Computed values

Compound; Space group; Case; Method; Remark; Result
BiCuW₂O₈; P1̄; Bi-on-Cu antisite defect (Bi_Cu); r²SCAN with HSE06 band edges; further charges may be stable; "ZPL for capture of a valence-band hole (initial charge state +1) 1.65 eV; lattice relaxation energy for hole capture by the +1 charge state 0.63 eV; mean phonon energy Eph for capture of a hole by the +1 charge state 68 meV; classical activation barrier to radiationless hole capture at a centre of charge +1 0.42 eV; PL band maximum ħω_max for radiative capture of a VBM hole in charge state +1 1.02 eV; PL band width W(300 K) for hole capture by the +1 state 0.52 eV"
Rb2NbI4Cl2; C2/m; -; r²SCAN+rVV10; -; volume per atom 36 Å^3/atom
Ni₉Ge₂S₂; I4̄m2; -; r2SCAN meta-GGA; -; energy below which phonons contribute half of the electrical resistivity at 77 K 14 meV
scheelite-type lanthanum arsenate; -; F at the O position (F_O); r²SCAN with HSE06 band edges; -; "(1+/1-) level relative to the valence band maximum 3.42 eV; (1+/1-) level's depth below the conduction band minimum 2.85 eV"
MgNiP₂O₇; P2₁; -; r²SCAN+U, with HSE06's ε∞; -; "maximum longitudinal piezoelectric voltage coefficient 73.3 mV m/N; maximum thickness-mode coupling k_t² for longitudinal bulk acoustic waves 2.3 %; largest squared coupling factor of the thickness-shear mode 3.2 %; highest thin-film figure of merit for energy harvesting (e31,f²/ε) 2.3 GPa"
TaCu₂Zn; P4/mmm; -; r2SCAN meta-GGA; -; "tantalum 5d density of states at the Fermi energy per eV per tantalum atom 1.37; copper 3d density of states at the Fermi energy per eV per copper atom 0.18; zinc 3d density of states at the Fermi energy per eV per zinc atom 0.009"
PbReF6; R-3; -; vdW-DF; -; average electron effective mass 2.27 m₀
tantalum titanium niobium silicon oxide glass (Ta₀.₅₃Ti₀.₂₈Nb₀.₁₁Si₀.₀₈O₂.₃₂); -; -; r²SCAN+rVV10; a learned potential made the glass; "harmonic lattice specific heat CV at 500 K 0.452 J g⁻¹ K⁻¹; harmonic lattice specific heat CV at 600 K 0.470 J g⁻¹ K⁻¹"
Mg2Hg3Zn3Se8; P3m1; -; DFT (PBEsol); -; "frequency of the lowest Γ-point optical mode (negative values denote imaginary frequencies) 15.01 cm^-1; κph(300 K) perpendicular to the c axis 1.839 W/m-K"
LaZr₂Rh₂; I4/mmm; -; r2SCAN meta-GGA; -; DOS at EF 0.65 per eV per atom
Cs2YGaBr6; P21/c; -; r²SCAN+rVV10; -; heat of formation -1.8 eV per atom
KNdS2; R-3m; N on S's site, in the growth that favours it most; r²SCAN+rVV10 with HSE06 band edges; further charges may be stable; "formation energy in the +2 charge state with the Fermi level at the valence band maximum 0.24 eV; formation energy in the +1 charge state with the Fermi level at the valence band maximum 1.16 eV; formation energy in the 0 charge state with the Fermi level at the valence band maximum 2.04 eV; formation energy in the -1 charge state with the Fermi level at the valence band maximum 2.97 eV"